First-principles data

crystal, space group, method, remark, formation energy from the elements [eV per atom]
Rh5Pt3, I-4m2, PBEsol, -, -0.02
tetragonal PtNi2Si3, P4/mmm, BEEF-vdW, -, -0.21
half-Heusler titanium nickel tin, -, r2SCAN, -, -0.58
Mn3Fe2RuNi3Ga3, Imm2, HSE06, doubtful, -0.25